DFT results

Compound, Space group, System, Functional, Remark, Result
PdGdNaO3, No. 12, -, HSE06, -, computed energy gap 2.3 eV
pilsenite (Bi4Te3), No. 166, -, r2SCAN+SOC, "The undoped crystal's own electrons and holes change the coefficient by 10 μV/K or more up to 10¹⁹ per cm³ at 300 K, up to 10²⁰ at 600 K and up to 10²⁰ at 900 K, and the second set's often at heavier doping and lower temperature too. Those values, of which some even have their sign reversed, hang on the overlap, and on giving electrons and holes the same relaxation time. r2SCAN can close a real gap", "intrinsic a-axis conductivity normalised by the relaxation time τ at 300 K 8.5 ×10¹⁸ per Ω m s; intrinsic a-axis conductivity normalised by the relaxation time τ at 600 K 17 ×10¹⁸ per Ω m s; intrinsic a-axis conductivity normalised by the relaxation time τ at 900 K 29 ×10¹⁸ per Ω m s; conductivity-to-relaxation-time ratio (undoped, c direction, 300 K) 3.4 ×10¹⁸ per Ω m s; conductivity-to-relaxation-time ratio (undoped, c direction, 600 K) 6.7 ×10¹⁸ per Ω m s; conductivity-to-relaxation-time ratio (undoped, c direction, 900 K) 12 ×10¹⁸ per Ω m s"
cubic yttrium(III) oxide, -, complex formed by Zr substituting for Y and Si substituting for Y, r2SCAN, -, metastable E(2+/1+) - E_VBM 3.93 eV; metastable E(1+/0) - E_VBM 3.29 eV
NdGaSb2, I-42d, (116) surface, RPBE, -, adsorption energy of atomic carbon at the GGA-RPBE level 3.85 eV
Cu2VAsO7, No. 15, random substitutional alloy, r2SCAN, -, "enthalpy of mixing -1.3 meV/atom; regular solution parameter Ω -0.028 eV per shared site; net spin magnetic moment per atom 0.00 Bohr magnetons per atom; volumetric mass density 4.24 g cm⁻³; deviation from Vegard's law, (V − V_Vegard)/V_Vegard 0.4 %"
AgPt2Ca2, No. 15, -, r2SCAN, -, 400–700 nm absorption cross section per volume of a sphere in water in the small-particle limit 19 μm²/μm³; 700–1350 nm absorption cross section per volume of a sphere in water in the small-particle limit 8.4 μm²/μm³
K3GaS3, P21/c, -, r2SCAN+rVV10, -, Ga-site Vzz 5.58 ×10²¹ V/m²; asymmetry parameter of the electric field gradient at Ga 0.66; absolute value of eQV_zz/h at the gallium nucleus 23.1 MHz; frequency of the uppermost Ga NQR line 12.3 MHz
AlGa3N3Sb, No. 8, under biaxial strain of -1.2% in the (001) plane, r2SCAN+D4, -, average DOS within approximately ±0.2 eV of the Fermi level 0.034 states/eV per atom; total energy per atom referenced to zero strain 2.340 meV/atom; ⟨σ∥⟩ (tension positive) -2.198 GPa
SnRb2As2, No. 72, "(130)-oriented surface, Rb-terminated, with a half-occupied layer of As and As beneath, from the bulk band edges", r2SCAN+rVV10, -, VBM depth below vacuum 2.6 eV
CoScAs, No. 62, -, r2SCAN, -, spontaneous magnetization 0.24 T; DOS spin polarization at EF -30 %
Tl2Na2B10O17, No. 15, -, r2SCAN shifted to the HSE06 gap+SOC, -, RI at 589 nm (vibration direction 36° from a) 1.63; index of refraction for b-polarized light (589 nm) 1.68; n at 589 nm along the indicatrix axis 20° from the crystallographic c axis 1.69
FrRb2TaO4, I-42m, -2% biaxial strain in the (001) plane, HSE06, -, computed energy gap 4.9 eV
Sc4N, No. 64, -, r2SCAN, -, volumetric mass density 3.26 g cm⁻³; ΔE vs. competing phases 66 meV/atom; E_coh per atom 4.99 eV atom⁻¹; density of states at the Fermi level 0.30 per eV per atom
VCr3Al, Cm, -, r2SCAN, -, elastic stiffness C46 2.9 GPa
MoUO4, No. 65, -, HSE06, -, computed minimum direct band gap 1.60 eV
AgBiSCl2, Cmcm, "interstitial H, in the growth that favours it most", r2SCAN with HSE06 band edges, -, formation energy (EF = Eg/2) 1.17 eV
RbLi3Se2, C2/m, -, r2SCAN, -, computed energy gap 3.2 eV
Hf2Hg, I4/mmm, -, r2SCAN, "metallic, and in good metals electrons carry most of the heat", bulk/shear modulus ratio 2.20; compressional wave velocity 3.71 km s⁻¹; shear-wave speed cs 1.97 km s⁻¹; average sound speed v_avg 2.20 km s⁻¹; ΘD 236 K; minimum lattice thermal conductivity 0.55 W m⁻¹ K⁻¹
Li2Ge4O9, No. 29, -, r2SCAN, -, mean net atomic charge of Li from Bader analysis 0.91 e; mean net atomic charge of Ge from Bader analysis 2.53 e; mean net atomic charge of O from Bader analysis -1.33 e
Cd4SSe2Te, No. 160, under biaxial strain of +2% in the (10-10) plane, MACE-MPA-0 (machine-learned potential), -, lowest zone-center optical phonon frequency (negative if imaginary) 26.59 1/cm
SrCaNF, R3m, -, r2SCAN, -, elastic stiffness C11 135 GPa; elastic stiffness C12 46.0 GPa; elastic stiffness C13 17.4 GPa; elastic stiffness C33 138 GPa; elastic stiffness C44 5.4 GPa; elastic stiffness C14 1.4 GPa
Ti2Co3Si, P63/mmc, -, r2SCAN, -, unscreened free-carrier plasma energy ħω_p 3.18 eV; unscreened plasma energy (minimum over polarisation directions) 2.77 eV; lowest volume plasmon energy Ep 20.98 eV; solar absorptance of an opaque sample 38 %; visible light transmission (VLT) through a 10 nm film 16 %; hyperbolic bandwidth 0.00 eV
Si0.22Se0.78 glass, -, -, r2SCAN+rVV10, a learned potential made the glass, harmonic phonon specific heat at 100 K 0.226 J/(g K); harmonic phonon specific heat at 150 K 0.274 J/(g K); harmonic phonon specific heat at 200 K 0.304 J/(g K); harmonic phonon specific heat at 250 K 0.322 J/(g K); harmonic phonon specific heat at 300 K 0.334 J/(g K); harmonic phonon specific heat at 400 K 0.348 J/(g K)
SnMnTl2Br6, No. 148, -, PBEsol+DMFT, -, largest persistent d-electron local moment in the paramagnet 4.824 μ_B; largest unscreened (instantaneous) d-shell local moment 4.842 μ_B